Computed values

Calculations on Mn3PdPt2Ni6 (space group C2/m) with DFT-PBEsol yield a volume of the conventional unit cell of 289.5 Å³ and a number of formula units Z of 2.

With DFT-r2SCAN, we obtain for tetragonal CoTa2 (space group I4/mcm) a volume of the conventional unit cell (12 atoms) of 183.6 Å³ and a volume per atom of 15.30 Å³.

With DFT-PBEsol, we obtain for monoclinic Zr6CN5 (space group C2/m) a volume of the unit cell of 287.3 Å³ and a number of atoms in the cell of 24.

With HISS, we obtain for hexagonal Cu6PtCo (space group P-6m2) a unit cell volume of 100.5 Å³ and a number of formula units Z of 1.